Computed values

Within r2SCAN, KAgF5 [C2/m, no. 12] is found to have an elastic constant C44 of 19.7 GPa, an elastic constant C55 of 13.4 GPa, an elastic constant C66 of 8.8 GPa, an elastic constant C15 of 9.8 GPa, an elastic constant C25 of -2.0 GPa and an elastic constant C35 of -2.5 GPa.

CsPmMnBr6 [P312] was studied in HSE06 (remark: 4f levels left out), where its calculated bandgap equals 4.66 eV.

Sr3NiIn3Ge2 [P-62m] was studied in r2SCAN, where its plasma frequency ωp equals 2.84 eV, its vF,rms equals 4.68 ×10⁵ m/s, its figure of merit ρ0λ equals 31.4 ×10⁻¹⁶ Ω m², its minimum plasma energy ħω_p equals 2.43 eV, its maximum plasma frequency equals 3.02 eV and its ρλ along the most favorable axis equals 29.1 ×10⁻¹⁶ Ω m².

Within r2SCAN+U, Ti2V(PO4)3 [R-3c] is found to have a per-atom electron population of the occupied O(2p) states of 5.0 and an oxygen 2p band centre (filled states only, valence band top at zero) of -5.73 eV.

Mn6Co5Ni [Immm] was studied in PBEsol (remark: without LO-TO splitting), where its ω_max(Γ) equals 307 cm-1.

ordered Sn0.5Ge0.5O2 [Cmmm, no. 65] was studied in r2SCAN, where its lattice thermal conductivity along the most conductive direction at 300 K (BTE, r2SCAN) equals 38.65 W/(m·K).

Ba2YScS5 [Cmc21, no. 36] was studied in r2SCAN+rVV10, where its elastic constant C11 equals 93.6 GPa, its elastic constant C12 equals 36.5 GPa, its elastic constant C13 equals 38.3 GPa, its elastic constant C22 equals 122 GPa, its elastic constant C23 equals 34.7 GPa and its elastic constant C33 equals 63.2 GPa.

Within r2SCAN, ThMn4Al8 [I4/mmm] is found to have a closest Mn–Mn contact distance of 2.56 Å, a closest Mn–Al contact distance of 2.60 Å and a closest Th–Al contact distance of 3.12 Å.

MoGeO2 [C2/m, no. 12] (with the lattice vectors of MoSnO2) was studied in PBEsol+DMFT, where its max. long-lived d moment (PM state) equals 2.022 μ_B and its maximum short-time (τ = 0) d-shell moment equals 2.430 μ_B.

Fe3Ni4H [I4mm, no. 107] was studied in r2SCAN, where its largest site-resolved magnetic moment equals 2.95 μ_B, its Js equals 1.60 T, its Fermi-level spin polarization magnitude equals 52 % and its ferromagnetic stabilization energy relative to the lowest competing magnetic order equals 5 meV per magnetic atom.

lithium metahafnate [Cmmm, no. 65] was studied in the study of doping limits (r2SCAN, against HSE06's band edges), where its n-type pinning energy below the CBM equals 0.17 eV.

Within r2SCAN+rVV10, a cubic ScF3(110)/tetragonal Na2HgO2(110) junction is found to have an interface separation energy of 0.99 J m⁻², a minimum atom–atom distance between film and substrate of 2.03 Å and an interface dipole potential of 3.87 eV.

Within r2SCAN, YAg2Sn [Pmmn, no. 59] is found to have a ħω_p (intraband, unscreened) of 3.67 eV, a lowest principal unscreened plasma frequency of 3.05 eV, a lowest bulk plasmon energy of 11.56 eV, a quasi-static Q_LSPR (−ε1/ε2) at 633 nm of 0.09, a solar absorptivity of the opaque material of 44 % and a luminous transmittance T_lum for a 10 nm thin film of 28 %.

Zn2AlAsO6 [C2/c, no. 15] was studied in r2SCAN, where its splitting of the top two valence bands equals 0.00 eV.

Within r2SCAN, Mn2Pd5Al [Pbam, no. 55] is found to have a magnetic moment of 1.17 Bohr magnetons per atom.

Sc2HfTe4 [Cmmm, no. 65] (+2% biaxial strain in (001), no Poisson relaxation) was studied in r2SCAN, where its lowest zone-center optical phonon frequency (negative if imaginary) equals 30.21 cm-1.

Within r2SCAN, Au5Sn6 [C2/m] is found to have a L* value of 90, a CIELAB red-green coordinate a* of 0.00, a CIELAB b* (+ yellow, − blue) of 1 and a CIELAB chroma C* of 1.

Within r2SCAN, Hf4Rh5Pt [C2/m] is found to have a shear modulus of 74.8 GPa, a tensile modulus of 200 GPa, a Poisson's ratio (μ) of 0.34, a ρ_calc of 14.3 g/cc, a bulk modulus of 207 GPa and a universal anisotropy index (5G_V/GR + KV/KR − 6) of 0.19.

HfPdIn [P-62c, no. 190] was studied in r2SCAN, where its average volume per atom equals 19.0 Å^3/atom.

Holes in boron nitride [F-43m, no. 216] was studied in HSE06 + SOC, where its thermopower at 900 K for a doping level of 1e+18 cm⁻³ equals 729 μV/K, its thermopower at 900 K for a doping level of 1e+19 cm⁻³ equals 531 μV/K, its thermopower at 900 K for a doping level of 1e+20 cm⁻³ equals 334 μV/K and its thermopower at 900 K for a doping level of 1e+21 cm⁻³ equals 151 μV/K.

Within r2SCAN+rVV10, C10H18BrNO4S [P21, no. 4] is found to have a me* of 15.00 m_e.

SrTaON2 [C2/m, no. 12] was studied in r2SCAN shifted to the HSE06 gap, where its refractive index n for 589 nm light polarised at 29° to the c axis equals 2.14, its refractive index nb at 589 nm equals 2.38 and its n (λ = 589 nm, E at 11° to a) equals 3.01.

Within r2SCAN, V4PdZn [P4/mmm, no. 123] is found to have an average volume per atom of 13.6 Å^3/atom.

Within PET-OMat-S (machine-learned potential), MgNi [P4/mmm] (remark: doubtful: it relaxed to a cell whose proportions differ from the given one's by over 8%; without LO-TO splitting) is found to have an ω_max(Γ) of 279 cm-1.

Within r2SCAN+U, TlPu2F8 [C2/m, no. 12] is found to have a Pu magnetic moment of 4.03 μ_B.

Hf2AgCu [P4mm, no. 99] was studied in LDA, where its formation energy from the elements equals -0.15 eV/atom.

A boron dopant on a phosphorus site in AgP15 [P-1, no. 2] was studied in r2SCAN+rVV10, against HSE06's band edges, where its acceptor CTL w.r.t. VBM equals 0.98 eV, its deepest defect transition level, from the nearer of the VBM and CBM equals 0.67 eV, its photon energy ħω_max at the maximum of the defect emission band equals 0.46 eV and its defect capture barrier Eb (classical) equals 0.11 eV.

Within r2SCAN, Pd2Cu2Au7 [Immm, no. 71] is found to have an electric field gradient Vzz at Cu of -1.09 ×10²¹ V/m², a quadrupole asymmetry parameter for copper of 0.60, a magnitude of the Cu quadrupole coupling constant of 5.78 MHz and a frequency of the uppermost Cu NQR line of 3.06 MHz.

Cs2PbCl2At2 [I4/mmm, no. 139] (under 1.5 GPa) was studied in PBEsol, where its average volume per atom equals 40.2 Å^3/atom.

iron trialuminide [P42/mnm, no. 136] (at a temperature of 300 K) was studied in r2SCAN, where its lattice thermal conductivity κL equals 8.8 W/(m·K), its monoisotopic lattice thermal conductivity equals 8.8 W/(m·K), its lattice thermal conductivity including grain-boundary scattering (100 nm grains) equals 5.6 W/(m·K), its thermal diffusivity α (lattice only) equals 3.8 mm²/s, its constant-volume heat capacity equals 2.32 MJ/(m³ K) and its specific-heat-weighted anharmonic phonon linewidth in percent of frequency equals 1.2. Measurements on FeAl3 (C2/m) find a thermal conductivity of 7.95 W/(m K) (thin reaction layer between steel and cast Al).

GeSiBr [P63/mmc] was studied in r2SCAN, where its ρ_calc equals 3.83 g/cc, its energy relative to the most stable decomposition products equals 52 meV atom⁻¹ and its crystal binding energy relative to isolated atoms equals 3.62 eV/atom.

Cs3TiCl7 [P4/mbm] was studied in r2SCAN+rVV10, where its mh (∥ ab) equals 5.3 m_e and its hole effective mass along the c axis equals 3.1 m_e.